PmF3 in I4/mmm; r²SCAN shifted to the HSE06 gap; ordinary-ray index of refraction at a wavelength of 589 nm 1.70; refractive index along the c axis at 589 nm 1.68
Sr3Mn2O6 in I4/mmm; r²SCAN + spin-orbit coupling; magnetocrystalline anisotropy energy per unit volume 1.20 MJ/m³; anisotropy energy E_ani 0.56 meV per magnetic atom